DFT results

crystal	space group	functional	remark	bulk modulus [GPa]
CaPtZn	P-62m	r2SCAN meta-GGA	-	84
PbSn4Te5	R-3m	PET-OMat-S (machine-learned potential)	-	40
monoclinic Sc3RuSi3	C2/m, No. 12	r2SCAN meta-GGA	-	122
orthorhombic ordered Mg0.5Cd0.5Zr3	Cmmm, No. 65	SevenNet-0 (machine-learned potential)	-	93
ReAlGe	P4/nmm	r2SCAN meta-GGA	-	206
hexagonal W2Co3Si	P6_3/mmc, No. 194	r2SCAN meta-GGA	-	315
Y2MgNi3Ge4	P-4m2	r2SCAN meta-GGA	-	112
L12-ordered Cu3Ag	-	optB86b-vdW	-	135
tetragonal Li4MnPd5	P4/mmm, No. 123	r2SCAN meta-GGA	not the ground state	90
rhombohedral NaTaN2	R-3m, No. 166	r2SCAN meta-GGA	-	148
tetragonal ordered Ta0.5Nb0.5Sn2	I422, No. 97	HSE06 hybrid DFT	-	112
hexagonal TiMnB4	P6/mmm, No. 191	r2SCAN meta-GGA	-	235
triclinic Cu2C3S3	P-1, No. 2	DFT (PBEsol)	-	61
cubic CaCuAgIn	F-43m, No. 216	HSE06 hybrid DFT	-	57
hexagonal Ti4PN3	P6_3/mmc, No. 194	r2SCAN meta-GGA	-	247
orthorhombic C2H12F6N2Si	Pnnm, No. 58	r2SCAN+rVV10	-	18
tetragonal Ca2PdCu3P4	P-4m2, No. 115	r2SCAN meta-GGA	-	104
tetragonal BaSrTiS4	I4mm, No. 107	SevenNet-l3i5 (machine-learned potential)	-	55
tetragonal Sr7Bi3O2	I4/mmm, No. 139	r2SCAN+rVV10	-	40
orthorhombic BiWO4	Cmcm, No. 63	r2SCAN+U	-	138
orthorhombic MoPd3	Pmmn, No. 59	DFT (PBEsol)	-	242
Ni2CuAl4	R-3m	r2SCAN meta-GGA	-	140
trigonal Pt3AuInBi2Te	P3m1, No. 156	DFT (PBEsol)	-	115
rhombohedral Sc4PdCuGa2	R-3m, No. 166	r2SCAN meta-GGA	-	97